{"compound": "CaFeF5", "space_group": "P21/c", "method": "r²SCAN+U", "cell volume V (Z = 4) [Å³]": 397.6, "volume per atom [Å³]": 14.20}